{"compound": "tetragonal BaGaGeMg2", "space_group": "No. 107", "method": "r2SCAN meta-GGA", "energy above hull [meV/atom]": 0.0, "cohesive energy [eV/atom]": 2.92, "states at Fermi level [per eV per atom]": 0.30, "unenhanced Sommerfeld coefficient [mJ/(mol K²)]": 3.50, "density [g/cm³]": 4.33}
{"compound": "monoclinic V5Zn", "space_group": "No. 12", "method": "r2SCAN meta-GGA", "energy above hull [meV/atom]": 40, "cohesive energy [eV/atom]": 4.13, "states at Fermi level [per eV per atom]": 0.87, "unenhanced Sommerfeld coefficient [mJ/(mol K²)]": 12.30, "density [g/cm³]": 6.64}
{"compound": "tetragonal CrIr12Ti3", "space_group": "No. 123", "method": "r2SCAN meta-GGA", "energy above hull [meV/atom]": 5, "cohesive energy [eV/atom]": 7.08, "states at Fermi level [per eV per atom]": 0.61, "unenhanced Sommerfeld coefficient [mJ/(mol K²)]": 22.9, "density [g/cm³]": 18.36, "formation energy with spin-orbit coupling [eV/atom]": -0.643}
{"compound": "orthorhombic BiIrO8Pb2", "space_group": "No. 65", "method": "r2SCAN meta-GGA", "energy above hull [meV/atom]": 73, "cohesive energy [eV/atom]": 4.10, "states at Fermi level [per eV per atom]": 0.24, "unenhanced Sommerfeld coefficient [mJ/(mol K²)]": 6.8, "density [g/cm³]": 9.48, "formation energy with spin-orbit coupling [eV/atom]": -0.877}
{"compound": "Hf2TiAl3", "space_group": "P63/mmc", "method": "r2SCAN meta-GGA", "energy above hull [meV/atom]": 53, "cohesive energy [eV/atom]": 5.12, "states at Fermi level [per eV per atom]": 0.66, "unenhanced Sommerfeld coefficient [mJ/(mol K²)]": 9.30, "density [g/cm³]": 7.49, "formation energy with spin-orbit coupling [eV/atom]": -0.423}
{"compound": "Zr2Au3Al5", "space_group": "Cmc21", "method": "r2SCAN meta-GGA", "energy above hull [meV/atom]": 18, "cohesive energy [eV/atom]": 4.55, "states at Fermi level [per eV per atom]": 0.26, "unenhanced Sommerfeld coefficient [mJ/(mol K²)]": 6.2, "density [g/cm³]": 8.56, "formation energy with spin-orbit coupling [eV/atom]": -0.623}
{"compound": "CoBe", "space_group": "Pm-3m", "method": "r2SCAN meta-GGA", "energy above hull [meV/atom]": 4, "cohesive energy [eV/atom]": 4.44, "states at Fermi level [per eV per atom]": 0.85, "unenhanced Sommerfeld coefficient [mJ/(mol K²)]": 4.00, "density [g/cm³]": 6.62, "observed": "density 6.307 g/cm³ (X-ray density)"}
{"compound": "monoclinic In5Ti4V2", "space_group": "No. 10", "method": "r2SCAN meta-GGA", "energy above hull [meV/atom]": 71, "cohesive energy [eV/atom]": 3.78, "states at Fermi level [per eV per atom]": 0.35, "unenhanced Sommerfeld coefficient [mJ/(mol K²)]": 9.0, "density [g/cm³]": 6.95}